Computed values

r2SCAN gives NiSbO₂ (C222₁) (alternating spin-up and spin-down (100) planes) a mass density of 6.505 g cm⁻³ and an avg. NN distance rNN of 2.024 Å. r2SCAN gives potassium octafluorotantalate(V) (K₃TaF₈) (P6₃mc) an energy above the convex hull of 0.0 meV/atom, a cohesive energy of 4.85 eV/atom, a mass density of 4.09 g cm⁻³ and a formation enthalpy with spin-orbit coupling of -3.391 eV/atom. r2SCAN gives Fe2Al3Si3 (P21/c) (at 600 K) (remark: metallic, and in good metals electrons carry most of the heat; the lattice part leaves out scattering by electrons, so may be too high) a lattice thermal conductivity κL in the a direction of 1.6 W/(m·K), a κ_lat (b axis) of 1.6 W/(m·K) and a phonon thermal conductivity parallel to c of 1.8 W/(m·K). r2SCAN predicts that LiHgNpO₅ (C2/c) has an elastic tensor component C46 of -0.2 GPa. r2SCAN predicts that NaHS₃ (P2₁) has a formation enthalpy of -0.45 eV/atom. HSE06 gives silver potassium nitrate (KAg(NO₃)₂) (C2/c) a calculated bandgap of 3.94 eV. r2SCAN predicts that Mg₃Pt₂Ge₃ (Cmcm) has a resistivity × MFP, worst axis of 23.6 ×10⁻¹⁶ Ω m². r2SCAN+rVV10 gives TlCeAgS3 (Cmcm) a m*_DOS (electrons) of 28 mₑ, an effective density of states for electrons at T = 300 K of 3.7e+21 cm⁻³, an energy difference between the first and second conduction bands of 0.00 eV, an effective mass (holes) of 1.6 mₑ, a m*_DOS,h of 2.2 mₑ and an effective density of states for holes at T = 300 K of 8.4e+19 cm⁻³. r2SCAN predicts that Ba₂RhPtGa (P4/nmm) has an EFG Vzz (Rh) of 6.64 ×10²¹ V/m², an EFG asymmetry parameter η at the Rh site of 0.00, an EFG Vzz (Ga) of 1.67 ×10²¹ V/m², an EFG asymmetry parameter η at the Ga site of 0.00, a magnitude of the Ga quadrupole coupling constant of 6.89 MHz and a position of the highest-frequency peak in the gallium NQR spectrum of 3.45 MHz. HSE06 + SOC gives electrons in SrCaSn (Pnma) a thermoelectric power at 600 K and a carrier density of 1e+18 cm⁻³ of -489 μV/K, a thermoelectric power at 600 K and a carrier density of 1e+19 cm⁻³ of -303 μV/K, a thermoelectric power at 600 K and a carrier density of 1e+20 cm⁻³ of -163 μV/K and a thermoelectric power at 600 K and a carrier density of 1e+21 cm⁻³ of -76 μV/K. r2SCAN+rVV10 with HSE06 band edges predicts that F on Te's site in MgInAlTe4 (I-4) (remark: further charges may be stable) has a ZPL of the conduction-band-to-defect transition (initial charge state +1) of 1.12 eV and a classical NMP barrier (e⁻ capture, initial charge state +1) of 0.01 eV. r2SCAN predicts that CaIrZn₄ (Pmma) has a formation enthalpy of -0.29 eV/atom. r2SCAN predicts that Ag5AuZn4 (C2/m) has a cell volume per atom of 16.7 Å³/atom. r2SCAN predicts that Mo3Cr3Si2 (R32) has a mean imaginary part of the interband dielectric function from 800 to 2500 nm of 43. Eliashberg theory (on r2SCAN's linear response, with PBEsol's spin-orbit correction) predicts that CdSn2As2 (R-3m) has a r2SCAN electronic specific heat coefficient γ, including any spin-orbit correction of 4.47 mJ/(mol K²), an anisotropic Migdal–Eliashberg critical temperature Tc (r²SCAN, SOC-corrected where applicable) of 0.6 K, an electron-phonon mass enhancement parameter λ of 0.47, an isotropic Migdal–Eliashberg critical temperature of 0.6 K, a clean-limit λL (r2SCAN, SOC-corrected where applicable) of 49 nm and a ξ0 (clean limit, r2SCAN + any SOC correction) of 1518 nm. HSE06 predicts that the Nᵢ defect in Sr₃P₆O₆N₈ (P3̄) (remark: further charges may be stable) has a (3+/2+) level relative to the valence band maximum of 0.42 eV, a (3+/2+) level's depth below the conduction band minimum of 5.59 eV, a (2+/+) level relative to the valence band maximum of 1.19 eV, a (2+/+) level's depth below the conduction band minimum of 4.82 eV, a (+/-) level relative to the valence band maximum of 1.76 eV and a (+/-) level's depth below the conduction band minimum of 4.25 eV. r2SCAN+rVV10 gives the (001) surface of Nb3Se5Cl7 (P21/m) (ending in Se over Nb, 2 Cl, 2 Cl and Cl, from the bulk band edges) a surface EA of 4.89 eV. r2SCAN predicts that YPd₂GeSi (I4mm) has a L* (CIELAB colour) of 75, a CIELAB a* (+ red, − green) of 5, a colour coordinate b* of 11 and a chroma C* of 12. r2SCAN+rVV10 gives Na3Sr3AlP4 (P63mc) an electron effective mass m* of 0.37 mₑ. r2SCAN+rVV10 and r2SCAN gives tungsten(IV) telluride (WTe₂) (R3m) (remark: signs depend on the cell's orientation) a piezoelectric stress coefficient e15 of 0.04 C m⁻², a piezoelectric stress coefficient e22 of -0.43 C m⁻², a piezoelectric stress coefficient e31 of 0.00 C m⁻² and a piezoelectric stress coefficient e33 of 0.10 C m⁻². r2SCAN gives CaPt₂Zn (R3̄m) an unscreened Drude plasma energy of 3.50 eV, a lowest unscreened intraband plasma energy over electric-field directions of 3.19 eV, a ħω of the lowest plasmon of 12.33 eV, a plasmonic figure of merit −ε′/ε″ at 633 nm of 0.03, a fraction of incident sunlight absorbed by an opaque specimen of 39 % and a visible light transmission (VLT) through a 10 nm film of 25 %. r2SCAN+rVV10 predicts that Ga₂Sn₃Bi₂ (Pnnm) has a mass density of 8.15 g cm⁻³, a formation energy ΔEcp relative to the most competing phases of 172 meV/atom, a cohesive energy of 2.91 eV/atom and an electronic DOS g(EF) of 0.40 per eV per atom. SevenNet-0 (machine-learned potential) predicts that BeCdZn₂O₄ (R3m) (remark: doubtful: the cell is unstable against strain in DFT) has an elastic tensor component C11 of 19.26 GPa, an elastic tensor component C12 of 225.6 GPa, an elastic tensor component C13 of 99.86 GPa, an elastic tensor component C33 of 284.5 GPa and an elastic tensor component C44 of 21.68 GPa. r2SCAN predicts that Zr₃O₂ (R3̄m) has a cell volume per atom of 14.4 Å³/atom.